DFT results

orthorhombic Zn2Ni12CuAg [Cmmm, orthorhombic] was studied in optPBE-vdW, where its density of states within about 0.4 eV of the Fermi level equals 1.328 states/eV per atom, its spin polarisation near the Fermi level equals -39.52 % and its largest spin moment on one atom equals 0.445 μB.
Within r2SCAN, tetragonal Sr2Cu3GaGe4 [P-4m2, tetragonal] is found to have a mean Bader charge (Sr) of 1.37 e, a mean Bader charge (Cu) of -0.24 e, a mean Bader charge (Ga) of 0.14 e and a mean Bader charge (Ge) of -0.54 e.
Within PBEsol, orthorhombic RbAg2Cl3 [Immm, orthorhombic] is found to have a hole mass (harmonic mean over directions) of 0.955 m_e, a shear modulus (Hill average) of 7.73 GPa, a Young's modulus (Hill average) of 21.22 GPa, a Poisson's ratio (Hill average) of 0.373 and a longitudinal speed of sound in a polycrystal of 2.953 km/s.
The (151) surface of Gd2Ni8P [Amm2] was studied in r2SCAN, where its surface energy equals 1.82 J/m2.
Within r2SCAN, rhombohedral ordered In0.6Al0.4P0.4As0.6 [R3m, rhombohedral] (-0.5% biaxial strain in the (0001) plane) is found to have a lowest optical phonon at the zone centre (negative if imaginary) of 36.92 cm⁻¹.
hexagonal InGaO3 [P6_3/mmc, hexagonal] was studied in HSE06+D3, where its theoretical band gap equals 3.46 eV. In experiments on InGaO3 (β-Ga2O3 type, C2/m), the band gap is 3.3 eV (approximate).
Within HSE06, rock salt niobium(IV) carbide (remark: without LO-TO splitting) is found to have a top optical phonon of 547 cm-1. In experiments on NbC (Fm-3m), the zone-centre TO phonon is 17 THz (zone-centre optical mode, TO and LO not distinguished).
orthorhombic LiCdPO4 [Pna2_1, orthorhombic] was studied in r2SCAN, where its electron Frohlich coupling equals 2.73, its electron polaron binding equals 153 meV, its electron polaron mass equals 0.81 m_e and its mean longitudinal polar phonon equals 54 meV.